| Formula | Space group | System | Functional | Result |
|---|---|---|---|---|
| Sc4BC | Imma | 1 + 1 superlattice | r²SCAN | D(E) averaged from about 0.4 eV below to about 0.4 eV above E_F 0.840 states/eV per atom |
| oxygen difluoride (OF2) | Fm-3m, cubic | - | r2SCAN+D3(BJ) | average nearest-neighbor distance 2.109 angstrom; lattice parameter a 4.870 angstrom; shortest interatomic distance involving O 2.109 angstrom |
| Zr6Ir7Ga16 | Fm-3m | - | r²SCAN | bare plasma frequency ω_pl 2.35 eV; rms electron group velocity at E_F 2.58 ×10⁵ m/s; electrical resistivity times electron MFP 25.1 ×10⁻¹⁶ Ω m² |
| In3Al2NP4 | Imm2, orthorhombic | - | SevenNet-l3i5 (machine-learned potential) | lowest zone-centre optic mode frequency (negative when imaginary) 63.65 cm-1 |